DFT results

r2SCAN+rVV10 run on RbKFe2Se4 (space group C2) finished: electron mass (at 3° from c) = 2.2 m_e, electron mass (at 3° from the normal to the bc plane) = 8.9 m_e, electron mass (along b) = 10 m_e
r2SCAN+U run on Sr2GaMoO6 (space group P21/c) finished: Curie temperature = 27 K, mean field temperature = 35 K, Curie Weiss temperature = 35 K, magnon bandwidth = 36 meV, spin wave stiffness = 88 meV Å², exchange stiffness = 0.29 pJ/m
r2SCAN+rVV10 run on CrGa2Se4 (space group P-3m1) finished: lowest optical phonon at the zone centre (negative if imaginary) = 13.19 cm⁻¹
r2SCAN run on NaHf2N3 (space group P-3m1) finished: energy of formation = -1.76 eV per atom
r2SCAN+U run on MnFe2Sb2(PO4)6 (space group R-3) finished: elastic constant (C11) = 130 GPa, elastic constant (C12) = 6.9 GPa, elastic constant (C13) = 65.9 GPa, elastic constant (C33) = 157 GPa, elastic constant (C44) = 51.3 GPa, elastic constant (C14) = -8.6 GPa
HSE06 run on LiFe2F6 (space group P42/mnm) finished: electronic permittivity = 6.99, refractive index = 2.64, birefringence = 2.496, reflectance below the gap = 0.204, electronic polarisability = 15.8 Å³ per formula unit
r2SCAN+U run on CuMnO2 (space group C2/m), O 1s core level finished: binding energy from the valence band top = 529.67 eV
r2SCAN+rVV10 with HSE06 band edges run on In2Se3 (space group Cc), As on Se's site, site 4a at 0.18 0.08 0.39, in the growth that favours it most finished: formation energy with Fermi level at valence band top (charge 0) = 1.14 eV, formation energy with Fermi level at valence band top (charge -1) = 1.50 eV
r2SCAN run on ZrNi4As2 (space group P4_2/mnm) finished: net moment = 0.08 μB per atom
HSE06 with spin–orbit coupling run on delafossite AgScO2, hole carriers finished: Seebeck coefficient at 600 K (doping 1e+18 per cm³) = 788 μV/K, Seebeck coefficient at 600 K (doping 1e+19 per cm³) = 589 μV/K, Seebeck coefficient at 600 K (doping 1e+20 per cm³) = 392 μV/K, Seebeck coefficient at 600 K (doping 1e+21 per cm³) = 205 μV/K
r2SCAN run on SrHf2N3 (space group P-3m1) finished: least plasma energy over polarisations = 4.21 eV, ratio of the second-greatest to the greatest of the three principal plasma energies = 1, share of sunlight that a flat surface absorbs = 48 %, transmittance of daylight through a film 10 nm thick = 90 %, plasmonic quality −ε1/ε2 at 633 nm = 0.14, reflectance at 633 nm = 26 %
PET-OMat-S (machine-learned potential) run on CeRu2Sb2 (space group I4/mmm) finished: lowest optical phonon at the zone centre (negative if imaginary) = 75.12 cm⁻¹